First-principles data

When a PtS2(0001) [P-3m1]/GaN(10-10) [P63mc] heterostructure is calculated with r2SCAN+rVV10 with HSE06 band edges, the valence offset (film less substrate) is 1.65 eV and the conduction offset (film less substrate) is -0.35 eV.